DFT results

formula  space group  system  theory  remark  result
MgZrIrPd  F-43m  -  r2SCAN  -  reflectance dip wavelength 520 nm; R at the reflectance dip 38 %
SbAsTeSe2  R3m  -  HSE06  -  calculated minimum direct band gap 0.48 eV; calculated E_gap with SO coupling 0.32 eV; calculated SOC-corrected minimum direct gap 0.32 eV
SrLaAsS  R3m  -  r²SCAN+rVV10  -  number of electrons in occupied 5d states per La atom 1.9; number of electrons in occupied 4f states per La atom 0.2; mean energy of the filled lanthanum 4f states measured from the valence band edge -1.02 eV; number of electrons in occupied 4s states per As atom 1.6; mean energy of the filled arsenic 4s states measured from the valence band edge -8.89 eV; number of electrons in occupied 4p states per As atom 4.3
La2YTe3  Immm  -  r²SCAN+rVV10  -  unscreened free-electron (Drude) plasma energy 4.77 eV; lowest bare plasma energy over all polarisations 4.44 eV; lowest plasmon energy 10.47 eV; plasmonic figure of merit −ε′/ε″ at 633 nm 0.15; solar-weighted absorptance of an optically thick sample 50 %; fraction of daylight transmitted by a 10-nm-thick film 73 %
Mg2HgS3  Fdd2  S vacancy, site 16b at 0.01 0.08 0.88  HSE06  -  (+2/0) level relative to the valence band maximum 1.51 eV; (+2/0) level's depth below the conduction band minimum 1.24 eV; (0/-2) level relative to the valence band maximum 2.70 eV; (0/-2) level's depth below the conduction band minimum 0.05 eV
InAlP2  P-4m2  V_{P}  r²SCAN with HSE06 band edges  -  zero-phonon line (ZPL) for hole capture at q = 0 1.47 eV; Franck–Condon shift for hole capture at charge 0 0.31 eV; ⟨ħω⟩ (h⁺ capture, initial q = 0) 26 meV; lower limit on the Huang–Rhys factor for hole capture by a center of charge 0 12.0; classical hole capture barrier (q = 0) 1.07 eV; Eem (radiative h⁺ capture, initial charge 0) 1.16 eV
Cs2K2PuO6  C2/m  -  r2SCAN  -  nearest-neighbour Pu–O distance 1.96 angstrom; nearest-neighbour K–O distance 2.69 angstrom; nearest-neighbour Cs–O distance 2.95 angstrom
K2Ir(IO3)6  R-3  193Ir Mössbauer resonance  r2SCAN  -  chemical isomer shift of Ir relative to iridium metal -1.10 mm/s
Ca4Se3S  P4/mmm  -  r²SCAN+rVV10  -  bulk modulus 56 GPa
Cu3P11  Cm  -  r2SCAN  -  elastic modulus c46 -6.3 GPa
Hf2Zr2CuAu  Cmmm  (010) face  r2SCAN  -  surface energy γ 1.67 J/m2
CaIrZn2  Cmcm  -  r2SCAN  -  R(450 nm) 60 %; R(550 nm) 63 %; R(633 nm) 61 %; R(650 nm) 60 %
YCuSb  P-6m2  -  r2SCAN  -  shear elastic modulus 51.8 GPa; modulus of elasticity 130 GPa; ν 0.25; theoretical density 6.88 g/cc; hydrostatic bulk modulus 84.2 GPa; universal anisotropy 0.17
Ag3ZnAl3  R3m  -  r2SCAN  -  optical absorption per unit volume of a small spherical particle in water between 400 and 700 nm 9.5 μm²/μm³; optical absorption per unit volume of a small spherical particle in water between 700 and 1350 nm 3.6 μm²/μm³
NbMo4  R-3m  (11-20) face  r2SCAN  -  surface energy γ 2.92 J/m2
Y2RuAuAl4  Amm2  -  r2SCAN  -  average Bader volume of Y 16.0 Å³; average Bader volume of Ru 34.5 Å³; average Bader volume of Au 34.2 Å³; average Bader volume of Al 13.5 Å³
MgCdO2  R-3m  -  r²SCANh  -  ε_inf 3.96; lowest zone-centre optical mode frequency 165 cm⁻¹; highest zone-centre phonon wavenumber with the longitudinal-optical (LO) correction 615 cm⁻¹
BaSbO(BO3)  Pnma  self-trapped hole (STH)  r2SCAN  -  polaron stabilization energy 1.02 eV; level energy relative to the VBM (E − E_VBM) 2.50 eV; lattice deformation energy 1.48 eV; hopping barrier 0.31 eV
strontium tetraborate (SrB4O7)  P41212  -  HSE06  -  net magnetization 0.00 μB/atom
CaB2O2(OH)4  C2/c  -  r2SCAN  -  frequency of the strongest IR mode 965 cm⁻¹; integrated molar absorption coefficient of the strongest IR band 1612 km/mol; total intensity of the IR-active modes 9822 km/mol; highest polar LO phonon frequency 3708 cm⁻¹
cubic C(100) with a hexagonal WB2(0001) overlayer  -  -  r²SCAN+rVV10  this method failed a lab check: work of separation  separation work 5.11 J/m2
Y4Bi3As  Cmmm  -  r²SCAN+rVV10  -  elastic modulus c44 29.0 GPa; elastic modulus c55 68.2 GPa; elastic modulus c66 28.6 GPa
WSSe  P3m1  P3m1 order with 33% unlike pairs  HSE06+D3  -  volume 19.1 Å³ per atom
BaTb2O4  Pnma  temp. 600 K  r2SCAN  -  50% quantile of the κL-weighted phonon frequency distribution 56 cm⁻¹; 90% quantile of the κL-weighted phonon frequency distribution 134 cm⁻¹